{"compound": "MnPdPt2", "space_group": "P4/mmm", "method": "r2SCAN meta-GGA", "mean imaginary part of the interband dielectric function from 800 to 2500 nm": 33}
{"compound": "amorphous Al2O3 covered by Bi", "method": "r2SCAN with HSE06 band edges", "remark": "a learned potential made the glass; doubtful", "Schottky barrier Φp [eV]": 4.05}
{"compound": "ErMoO4F", "space_group": "P21/c", "method": "r2SCAN meta-GGA", "one-dimensional r.m.s. amplitude of vibration of erbium atoms at 0 K [Å]": 0.031, "one-dimensional r.m.s. amplitude of vibration of molybdenum atoms at 0 K [Å]": 0.034, "one-dimensional r.m.s. amplitude of vibration of oxygen atoms at 0 K [Å]": 0.061, "one-dimensional r.m.s. amplitude of vibration of fluorine atoms at 0 K [Å]": 0.062}
{"compound": "Pb2GeCdTe4", "space_group": "Cmmm", "method": "r2SCAN meta-GGA", "formation enthalpy [eV per atom]": -0.30}
{"compound": "ordered Mg0.75Cd0.125Zn0.125O", "space_group": "P4/mmm", "system": "p-type conduction", "method": "r2SCAN+SOC", "Seebeck coefficient (1e+18 cm⁻³ doping, 300 K) [μV/K]": 515, "Seebeck coefficient (1e+19 cm⁻³ doping, 300 K) [μV/K]": 317, "Seebeck coefficient (1e+20 cm⁻³ doping, 300 K) [μV/K]": 123, "Seebeck coefficient (1e+21 cm⁻³ doping, 300 K) [μV/K]": 14}
{"compound": "Ca6PN2", "space_group": "C2/m", "method": "r2SCAN meta-GGA", "shortest Ca–N distance [Å]": 2.35, "shortest Ca–P distance [Å]": 2.85}
{"compound": "Pd2InGa", "space_group": "P4/mmm", "method": "GGA-PBEsol", "formation enthalpy [eV per atom]": -0.57}
{"compound": "TiAl2", "space_group": "P2_1/m", "method": "GGA-PBEsol", "remark": "doubtful: it relaxed to a cell whose proportions differ from the given one's by over 8%", "electron-phonon resistivity at 300 K [μΩ-cm]": 34.0}
{"compound": "CaPd3Si2", "space_group": "Imma", "method": "r2SCAN meta-GGA", "σ_abs/V for a small spherical nanoparticle in water at λ = 400–700 nm [μm²/μm³]": 21, "σ_abs/V for a small spherical nanoparticle in water at λ = 700–1350 nm [μm²/μm³]": 8.3}
{"compound": "Na2CeThTe4", "space_group": "P2/m", "method": "r2SCAN+rVV10", "net magnetic moment μ [Bohr magnetons per atom]": 0.18}
{"compound": "InGaAl4P6", "space_group": "P3m1", "system": "-3% biaxial strain in the (0001) plane, other dimensions held", "method": "MS0", "theoretical smallest direct gap [eV]": 2.249}
{"compound": "Gd2Re2C3", "space_group": "C2/m", "method": "r2SCAN meta-GGA", "worst-axis ρ0λ [×10⁻¹⁶ Ω m²]": 42.2}